We ran PET-OMat-S (machine-learned potential) on hexagonal InAuYb (P-62m, hexagonal) and found that its unit cell volume (9 atoms) is 201.8 Å³.

We ran HISS on monoclinic In2Y2Se (C2/m, monoclinic) and found that its unit cell volume (Z = 2) is 257.8 Å³ and its volume per atom is 25.78 Å³.

We ran DFT (PBEsol) on tetragonal InCuAu (I4/mmm, tetragonal) and found that its cell volume V is 209.2 Å³ and its number of atoms in the cell is 12.

When tetragonal Zn5TiSb (P4/mmm, tetragonal) is calculated with SG4, the cell volume (Z = 1) is 118.6 Å³.